Calculated properties

When InTlAs2O7 (P-1, triclinic) is calculated with DFT-r2SCAN, the electron band mass is 1.90 m₀.
When cadmium pyrovanadate (P-1, triclinic) is calculated with DFT-r2SCAN, the electron band mass is 12.00 m₀.
When Cs5SbO4F2 (Amm2) is calculated with r2SCAN+rVV10, the electron band mass is 0.52 m₀.
We ran DFT-r2SCAN on WSe2 (P-6m2) (+5.4% shear strain between [11-20] and [1-100]) (remark: doubtful) and found that its electron band mass is 0.56 m₀.
When phosphoric acid (Cm, monoclinic) (P = 2 GPa) is calculated with HSE06+D3, the electron band mass is 0.50 m₀.
When LiCl5 (Cm, monoclinic) is calculated with r2SCAN+rVV10, the electron band mass is 1.30 m₀.
When CsKPH5 (Cm) is calculated with DFT-PBEsol (remark: doubtful), the electron band mass is 0.72 m₀.
When orthorhombic TiYO3 is calculated with r2SCAN+U, the electron band mass is 3.10 m₀.
We ran DFT-PBEsol on In2BrCl (P4/mmm, tetragonal) (periodic 1/1 multilayer) and found that its electron band mass is 0.28 m₀.
We ran rev-vdW-DF2 on selenium (C2/c, monoclinic) and found that its electron band mass is 0.63 m₀.
When Ba2ICl3 (P-4m2, tetragonal) is calculated with r2SCAN+rVV10, the electron band mass is 0.98 m₀.
We ran DFT-PBEsol on Hf2In4GeO12 (P1, triclinic) and found that its electron band mass is 0.28 m₀.
When MgCd3S2Te2 (Pmm2, orthorhombic) (under biaxial strain of +1.6% in the (100) plane, other dimensions fixed) is calculated with DFT-r2SCAN, the electron band mass is 0.14 m₀.
We ran r2SCAN+rVV10 on ScAs3S6 (P21/m, monoclinic) and found that its electron band mass is 0.47 m₀.
When beta-Zn2V2O7 (C2/m) (-4.5% biaxial strain in the (001) plane) is calculated with LDA (VWN), the electron band mass is 1.20 m₀.
When PrSrCsBr6 (P-31c, trigonal) is calculated with r2SCAN+rVV10, the electron band mass is 11.00 m₀.